First-principles data

r2SCAN predicts that BaCoGa4 [Pmma] has a number of 5p electrons per barium atom in filled states of 5.9, an EF-referenced center of mass of the occupied Ba 5p partial DOS of -13.62 eV, a number of 3d electrons per cobalt atom in filled states of 8.0, an EF-referenced center of mass of the occupied Co 3d partial DOS of -1.60 eV, a number of 4s electrons per gallium atom in filled states of 1.2 and an EF-referenced center of mass of the occupied Ga 4s partial DOS of -5.98 eV.